First-principles data

Formula & Space group & Functional & Unit cell volume (hexagonal axes) [Å³] & Number of formula units Z \\
\hline
cadmium cyanamide & R3̄m & DFT-PBEsol & 156.2 & 3 \\